According to r2SCAN+U, Ca$_4$VF$_{10}$ in C2/m has a vib. free energy (50 K) of 48 meV atom⁻¹, a vib. free energy (100 K) of 47 meV atom⁻¹, a vib. free energy (200 K) of 37 meV atom⁻¹, a vib. free energy (298 K) of 18 meV atom⁻¹, a vib. free energy (600 K) of -81 meV atom⁻¹ and a vib. free energy (1000 K) of -271 meV atom⁻¹.
According to r²SCAN, Ca2Au3Ga4Sn in P-4m2 has a resistivity–mean free path product along the worst axis of 20.8 ×10⁻¹⁶ Ω m².